[r2SCAN+rVV10] Y5As4Te (space group Immm, #71): colour CIELAB (L*) = 65, colour CIELAB (a*) = -3, colour CIELAB (b*) = -2, colour CIELAB (C*) = 3